Computed values

We ran r²SCAN on the (0001) surface of PdPtTe3 in R-3m (slab: large) and found that its r2SCAN E$_{ad}$(OCH$_3$) is 1.14 eV.